DFT results

Calculations on interstitial Te in MgCd7Te8 [F-43m] with r2SCAN+rVV10 with HSE06 band edges yield a transition level above valence band (+2/+1) of 0.19 eV, a transition level below conduction band (+2/+1) of 1.56 eV, a transition level above valence band (+1/0) of 0.39 eV and a transition level below conduction band (+1/0) of 1.37 eV.
With r2SCAN with HSE06 band edges, we obtain for the point defect Fe_Sn in spinel tritin tetranitride [Fd-3m] (site 16d at 0.5 0.5 0.5, in equilibrium with the phases into which the crystal would decompose) (remark: further charges may be stable) a formation energy with Fermi level in mid gap of 1.31 eV.
With r2SCAN, we obtain for Rb2ZrW3O12 [C2] an energy above hull of 0.0 meV/atom, a cohesive energy of 6.23 eV/atom, a density of 5.81 g/cm³ and a formation energy with spin-orbit coupling of -2.598 eV/atom.
With r2SCAN and r2SCAN+rVV10, we obtain for BaZnOTe [P63mc] (remark: signs depend on the cell's orientation) a Pockels coefficient (r33) of 2.75 pm/V, a Pockels coefficient (r51) of 0.40 pm/V and a Pockels coefficient (r13) of 0.18 pm/V.
Calculations on Fr2K2OBr2 [I4/mmm] with HSE06 yield a volume of 37.9 Å³ per atom.
With HSE06, we obtain for Se 3d5/2 core electrons in InSbSe3 [Pnma] a binding energy from the valence band top of 52.22 eV.
Calculations on trimagnesium diphosphide (Mg3P2) [R-3c] with r2SCAN yield an electron density of states mass of 1.4 m_e, an effective density of conduction states at 300 K of 4.1e+19 per cm³, a distance to the next conduction band of 0.00 eV, a hole mass of 0.56 m_e, a hole density of states mass of 0.95 m_e and an effective density of valence states at 300 K of 2.3e+19 per cm³.
Calculations on FeCoPtNi [P2/m] (-1% biaxial strain in the (100) plane) with vdW-DF-C09 yield a density of states within about 0.2 eV of the Fermi level of 0.893 states/eV per atom, a mean Fermi velocity of 3.282 10⁵ m/s, a spin polarisation near the Fermi level of -53.96 % and a largest spin moment on one atom of 2.802 μB.
With r2SCAN+rVV10, we obtain for La3PTe2 [C2/c] a band centre from the Fermi level (filled shells, Te 5s) of -12.08 eV, an electrons per atom (filled shells, Te 5p) of 4.4 and a band centre from the Fermi level (filled shells, Te 5p) of -3.83 eV.
Calculations on Au2HgSnS2Te2 [Fmm2] with PBEsol yield a formation energy of -0.06 eV per atom.
Calculations on Sr3Ca12Zn [P4/mmm] with r2SCAN yield a daylight through a 10 nm film of 64 %, a width of hyperbolic range of 0.00 eV and a mean interband ε2 from 800 to 2500 nm of 22.
With r2SCAN+rVV10, we obtain for I-42d CuBS2(110) on R3m MoS2(0001) a work of separation of 0.28 J/m², a shortest distance across of 3.30 Å and an interface dipole of -0.14 eV.
Calculations on YPS [Pnma] with r2SCAN yield a mean Bader basin volume (Y) of 14.1 Å³, a mean Bader basin volume (P) of 21.1 Å³ and a mean Bader basin volume (S) of 24.9 Å³.
With the study of a defect (r2SCAN, against HSE06's band edges), we obtain for the point defect Cu_Mg in zincblende magnesium monosulfide a defect's formation energy in mid-gap, under the growth that favours it of 0.77 eV.
Calculations on HfV6Rh [P1] with r2SCAN yield a calculated band gap of 0.00 eV.
Calculations on (BF3)3(OF2)2 [C2] with HSE06 yield a calculated band gap of 5.95 eV.